La2Bi4O9 (space group P-3c1) by r2SCAN -> computed energy gap 2.5 eV
orthorhombic SrSnO3 (space group Pnma), Ag_Sr, 1 of 8 replaced by PBEsol -> total spin moment per cell 1 μ_B, maximum site-projected spin moment 0.349 μ_B
CuMnHfSe4 (space group Imma) by r2SCAN -> average Cu vibrational frequency ω_av 128 cm⁻¹, average Mn vibrational frequency ω_av 159 cm⁻¹, average Hf vibrational frequency ω_av 94 cm⁻¹, average Se vibrational frequency ω_av 145 cm⁻¹
C20H14N2O2 (space group P-1), F_O, chemical potentials from equilibrium with the compound's decomposition products, position 2i, (x, y, z) = (0.41, 0.47, 0.73) by r2SCAN+rVV10 with HSE06 band edges (remark: further charges may be stable) -> formation energy at the VBM for charge state 0 1.89 eV